Simulation summary

[r2SCAN with HSE06 band edges] CoLa gate on HfO₂ (remark: a learned potential made the glass; doubtful): hole injection barrier = 4.56 eV
[r2SCAN+D4] Bi₂TeSe₆ [C2/m, monoclinic]: energy barrier for interlayer sliding = 1.45 meV/Å², energy barrier for interlayer sliding at the more resistant gap if two exist = 1.45 meV/Å²
[r2SCAN] Cu₃TaNbO₈ [P1, triclinic]: cell volume per atom = 11.5 Å³/atom
[r2SCAN+rVV10 with HSE06 band edges] hcp Er(10-11) on orthorhombic Ba₂ZnAs₂(010) (remark: this method failed a lab check: a barrier's change between two metals on one substrate; 4f levels left out): electron injection barrier = 0.13 eV, hole injection barrier = 0.98 eV
[r2SCAN] Y₄Ru₃Pt [Pmmm, orthorhombic]: reflectivity at 450 nm = 38 %, reflectivity at 550 nm = 45 %, reflectivity at 633 nm = 54 %, reflectivity at 650 nm = 56 %
[HSE06] Nb₃Al₅ [Fmm2, orthorhombic]: cell volume per atom = 16.7 Å³/atom
[r2SCAN+U shifted to the HSE06 gap] Ba2UNpO6 [P-1]: calculated absorption threshold measured from the band-gap energy = 0.36 eV, direct contribution to the absorption coefficient at 589 nm = 0.16 per μm, ideal solar cell efficiency η (thickness L = 0.5 μm, direct absorption) = 14.5 %
[MVS] C2H12Tl2N2 [P21/c] (remark: doubtful): electron effective mass = 1.20 m_e
[r2SCAN+SOC] orthorhombic barium metaniobate [C222₁, orthorhombic], mobile holes (h⁺) (remark: The holes are so heavy that they may hop rather than move in bands, which the calculation assumes): maximum S²σ/τ at 300 K = 7.2 ×10¹⁰ W/(m K² s), maximum S²σ/τ at 600 K = 9.1 ×10¹⁰ W/(m K² s), maximum S²σ/τ at 900 K = 9.9 ×10¹⁰ W/(m K² s)
[r2SCAN+D3(BJ)] CdHOBr [P6₃mc, hexagonal], (0001)-plane biaxial strain: +4.5%: softest optical mode frequency at q = 0 (negative if unstable) = 42.22 cm-1, direction-averaged optical dielectric constant = 3.914, directionally averaged long-wavelength refractive index = 1.978, n_e − n_o = -0.025
[r2SCAN] Ba₂Ag₅Ga₄ [C2/m, monoclinic]: unscreened plasma frequency = 3.16 eV, root-mean-square Fermi velocity = 4.44 ×10⁵ m/s, figure of merit ρ_0λ = 23.5 ×10⁻¹⁶ Ω m², ħω_p,min = 2.83 eV, maximum Drude plasma frequency = 3.74 eV, resistivity × MFP along the best axis = 17.8 ×10⁻¹⁶ Ω m²
[r2SCAN shifted to the HSE06 gap] Li₃CeY₂S₆ [C2/m, monoclinic]: refractive index along c* at a wavelength of 589 nm = 2.15, refractive index along the a axis at 589 nm = 2.24, n_b(589 nm) = 2.24
[r2SCAN+SOC] La2BiInO7 [Imma]: bandgap (r2SCAN, SOC included) = 1.39 eV
[r2SCAN+U] RbTl2WF6 [C2/m]: E_above_hull = 40 meV per atom, volumetric mass density = 6.75 g/cc
[DD-RSH-CAM] Cu₂Al₂Te₃S [C2, monoclinic], V_Cu center: acceptor ionization energy (−1/0) = 0.06 eV, trap depth E_c − E_t (−1/0) = 2.41 eV
[r2SCAN] potassium orthostannate (K₄SnO₄) [P-1, triclinic]: G = 15.6 GPa, Young's modulus E = 41.3 GPa, Poisson's ratio (μ) = 0.32, volumetric mass density = 3.13 g/cc, bulk modulus = 37.8 GPa, universal anisotropy index A^U = 0.57; vs measured: density = 3.12 g/cm³
[PBE0] tetragonal rutile tin(IV) oxide, Al_Sn-Al_Sn pair: association energy ((Al_Sn-Al_Sn)⁺¹ from Al_Sn⁰ + Al_Sn⁺¹, > 0 is attractive) = 0.35 eV, association energy ((Al_Sn-Al_Sn)⁰ from Al_Sn⁰ + Al_Sn⁰, > 0 is attractive) = 0.27 eV, association energy ((Al_Sn-Al_Sn)⁻¹ from Al_Sn⁻¹ + Al_Sn⁰, > 0 is attractive) = 0.37 eV, association energy ((Al_Sn-Al_Sn)⁻² from Al_Sn⁻¹ + Al_Sn⁻¹, > 0 is attractive) = -0.44 eV
[r2SCAN] ScFeB4 [Pbam], (010) surface, ending in B over B and Sc: vertical relaxation of surface boron (negative towards the centre of the slab) = -0.12 Å
[r2SCAN] Na₂TlPBr₆ [R-3, rhombohedral]: calculated minimum vertical band gap = 2.225 eV
[r2SCAN+U+rVV10] Al2TiBr8 [Pnnm]: T_MFA = 6.0 K, Curie-Weiss temperature θ_CW = -5.7 K, energy span of the magnon dispersion = 1.6 meV, largest spin-wave velocity = 1.5 km/s
[r2SCAN] Ca₃Ir₂C [C2/c, monoclinic]: unscreened Drude plasma frequency ħω_p = 3.47 eV, lowest of the three principal unscreened plasma energies = 1.72 eV, lowest plasmon excitation energy = 12.66 eV, absorptance averaged over the solar spectrum in the opaque limit = 54 %, hyperbolic window width = 0.31 eV
[r2SCAN] Mn₅CuAl₆ [Cmmm, orthorhombic]: nearest-neighbour bond length d(Cu–Al) = 2.63 Å, nearest-neighbour bond length d(Mn–Al) = 2.63 Å
[PET-OMat-S (machine-learned potential)] LuZnPO [R-3m]: Voigt–Reuss–Hill shear modulus = 57.90 GPa, VRH-averaged elastic modulus E = 146.9 GPa, elastic tensor component C11 = 186.9 GPa, elastic tensor component C12 = 76.53 GPa, elastic tensor component C13 = 59.45 GPa, elastic tensor component C33 = 187.1 GPa
[r2SCAN] LaPdAu [P-62m, hexagonal]: imaginary part of the interband dielectric function at 0.5 eV = 45, imaginary part of the interband dielectric function at 0.75 eV = 44, imaginary part of the interband dielectric function at 1 eV = 34, imaginary part of the interband dielectric function at 1.25 eV = 26, imaginary part of the interband dielectric function at 1.5 eV = 18, imaginary part of the interband dielectric function at 2 eV = 12
[r2SCAN+rVV10] amorphous Ti₁₉.₈Ge₇.₁Nb₅.₅O₆₇.₆ (remark: a learned potential made the glass): gravimetric density = 4.064 g/cc, elastic modulus = 88.404 GPa, mean coordination of the cations = 5.264, avg. bond length = 1.910 Å, ΔE_f = -2.862 eV/atom
[r2SCAN] Na₄B₂O₅ [C2/c, monoclinic]: frequency of the highest phonon mode = 1462 cm-1, ω_LO,max at Γ = 1447 cm-1, mean phonon frequency = 450 cm-1, Debye temp. (from avg. phonon frequency) = 863 K, maximum phonon gap = 128 cm-1, vibrational zero-point energy = 83.7 meV per atom
[r2SCAN] Sc₂MgZr₃ [Cmcm, orthorhombic]: elastic modulus c44 = 52.4 GPa, elastic modulus c55 = 52.8 GPa, elastic modulus c66 = 50.0 GPa
[HSE06] wolframite InTaO4 [P2/c], Ni substituting for In, 1 in 4: a-axis length = 4.761 Å, b lattice parameter = 5.746 Å, c-axis lattice parameter = 5.127 Å, ⟨d_NN⟩ (dopant site, 6-fold coordination) = 2.039 Å, change in average atomic volume = -3.124 %
[r2SCAN] La3Au2Si4 [C2/m] (remark: metallic, and in good metals electrons carry most of the heat): B/G ratio = 1.67, longitudinal sound velocity v_L = 4.79 km/s, shear-wave speed c_s = 2.77 km/s, mean sound speed = 3.07 km/s, Debye temperature θ_D = 322 K, lower limit of lattice thermal conductivity = 0.71 W m⁻¹ K⁻¹
[r2SCAN] Y₄RuAu [C2/c, monoclinic]: G = 24.5 GPa, Young's modulus E = 64.8 GPa, Poisson's ratio (μ) = 0.32, volumetric mass density = 6.92 g/cc, bulk modulus = 59.3 GPa, universal anisotropy index A^U = 0.27
[r2SCAN+rVV10] trigonal Sb₂Te(0001) with an orthorhombic Pd₇Se₄(100) overlayer: work of interfacial separation = 1.44 J m⁻², smallest cross-interface atomic separation = 2.55 Å
[HSE06] C₁₁H₈Cl₄N₃ORe [P-1, triclinic]: calculated E_gap = 1.98 eV